{"formula": "1T-ZrS2", "sg": "P-3m1", "xc": "SCAN", "unit cell volume [Å³]": 71.82, "number of atoms in the cell": 3, "volume per atom [Å³]": 23.94}
{"formula": "Ta8InSn", "sg": "R-3m, rhombohedral", "xc": "r2SCAN", "unit cell volume (hexagonal axes) [Å³]": 559.5, "number of atoms in the cell": 30, "volume per atom [Å³]": 18.65}